First-principles data

CdSiN2 in Pna21 by r²SCAN -> ΔEf -0.73 eV per atom
La7O7(O2)4 in Cm by r²SCAN -> ΔEf -2.95 eV per atom
Zr3Ti3CoSeS in P-6 by HSE06 -> ΔEf -0.81 eV per atom
B2Al2NAs3 in C2 by RPA@r2SCAN -> ΔEf -0.31 eV per atom
Y3Rh9Zn3Si2 in P-62m by r²SCAN -> ΔEf -0.81 eV per atom
ZrSeS2 in P21/m by r2SCAN+rVV10 -> ΔEf -1.33 eV per atom
Ba2Ir2Zn3Ga in Cm by r²SCAN -> ΔEf -0.40 eV per atom
Ba2CaMoO6 in Fm-3m by r²SCAN -> ΔEf -2.95 eV per atom
Y2TaIr3 in P63/mmc by r²SCAN -> ΔEf -0.91 eV per atom
Sr6Si2N in Fm-3m by BLYP (remark: doubtful: it includes the strain energy of another functional's geometry) -> ΔEf -0.53 eV per atom
ordered In0.5Al0.5P in I-42d by LAK -> ΔEf -0.62 eV per atom
Nb8O12F in P-1, spin polarisation off by r²SCAN -> ΔEf -2.53 eV per atom
ZnAlPSe in R3m by r²SCAN -> ΔEf -0.79 eV per atom
FeNi2Pd8 in C2/m by r²SCAN -> ΔEf -0.06 eV per atom
GaGeTe in R-3m by r²SCAN -> ΔEf -0.30 eV per atom
C9H13Cl2CuN3 in P-1 by r2SCAN+rVV10 -> ΔEf -0.19 eV per atom
Ba3Pd2Bi4 in C2/m by r2SCAN+rVV10 -> ΔEf -0.85 eV per atom
SiGe3Te4I4 in P1 by rVV10 (remark: doubtful: it relaxed to a cell whose proportions differ from the given one's by over 8%) -> ΔEf -0.28 eV per atom
Dy2Ni3B6 in Cmmm by r²SCAN -> ΔEf -0.63 eV per atom
Zr2In in I4/mmm by r2SCAN+SOC (remark: doubtful: it includes the strain energy of another functional's geometry) -> ΔEf -0.29 eV per atom
LuFeO3 in R-3c by LDA (remark: doubtful: it includes the strain energy of another functional's geometry) -> ΔEf -2.53 eV per atom
NaTbSeS in R3m by r²SCAN -> ΔEf -2.06 eV per atom
Ta2V3Ni in R-3m by mBEEF (remark: doubtful: it includes the strain energy of another functional's geometry) -> ΔEf -0.13 eV per atom
Sc5Sn4 in Cmce by r²SCAN -> ΔEf -0.73 eV per atom
La2ThSc3Bi4Sb2 in C2/m by r²SCAN -> ΔEf -1.06 eV per atom
Bi4O5I2 in P21 by r²SCAN -> ΔEf -1.20 eV per atom
CuInTeO6 in P42nm by r²SCAN -> ΔEf -1.13 eV per atom
In5SnBi2SbTe in P1 by r2SCAN+D3(BJ)-ATM -> ΔEf -0.15 eV per atom
KNa8V3O3S9 in P21 by HSE06 -> ΔEf -1.47 eV per atom
PdNb2Se6 in C2/m by HSE06 (remark: doubtful: it includes the strain energy of another functional's geometry) -> ΔEf -0.83 eV per atom
C18H6F18N2 in P-1 by r2SCAN+rVV10 -> ΔEf -0.93 eV per atom
Mn3Fe7Pt2Pd2 in P4mm by PBEsol (remark: not the ground state; doubtful) -> ΔEf 0.07 eV per atom